Simulation summary

Compound; Space group; Method; Result
In₂PAs; F-43m; MACE-MPA-0 (machine-learned potential); "unit cell volume 1798 Å³; number of formula units Z 16"
CuGaAlF₇; P-1; r2SCAN+D4; volume of the conventional unit cell (Z = 2) 239.2 Å³
ZrSi₄GeN₈; I-4; DFT-PBE; "volume of the conventional unit cell 307.6 Å³; number of atoms in the cell 28; volume per atom 10.99 Å³"
IrSb; F-43m; TM; unit cell volume (8 atoms) 199.3 Å³
La₂Se₃; P2₁/m; r2SCAN+rVV10; volume of the conventional unit cell (Z = 2) 323.2 Å³
LiAlF₄; P2₁/c; r2SCAN+rVV10; "cell volume V (12 atoms) 114.2 Å³; volume per atom 9.520 Å³"
CaHfO₃; Cmcm; DFT-r2SCAN; unit cell volume (Z = 4) 248.6 Å³
Cd₅Te₄Cl₂; P-4m2; r2SCAN+rVV10; "unit cell volume 352.9 Å³; number of atoms in the cell 11"